DFT results

At the r²SCAN+D4 level, ordered WSe$_{0.5}$S$_{1.5}$ in P$\bar{6}$m2, #187 shows a lattice thermal conductivity in r2SCAN with dispersion forces at 300 K in the best direction of 150.4 W/(m K).